Calculated properties

La$_2$InGe$_2$ [P4/mbm, tetragonal] / r2SCAN, from the optical spectrum / plasma frequency ω$_p$ of the free electrons: 3.13 eV
Ni$_{14}$RhGe [Amm2, orthorhombic] / r2SCAN / occupation n_3d per Ni atom: 8.8 / centre of gravity of the occupied Ni 3d states with respect to the Fermi energy: -2.28 eV / occupation n_4d per Rh atom: 8.4 / centre of gravity of the occupied Rh 4d states with respect to the Fermi energy: -3.32 eV / occupation n_4s per Ge atom: 1.5 / centre of gravity of the occupied Ge 4s states with respect to the Fermi energy: -10.14 eV